Task: estimate the r2SCAN+D3(BJ) result for AgGaP2Se5S (P1).
Answer: mean shortest distance from Se to any other atom 2.199 Å